Simulation summary

| compound | method | unrelaxed work of separation [J/m²] | spacing [Å] | work function of the contact [eV] | change of vacuum level on adding the sheet [eV] |
|---|---|---|---|---|---|
| monolayer MoSi2N4 on Ru(10-11) | r2SCAN+rVV10 | 0.627 | 2.51 | 5.10 | -1.54 |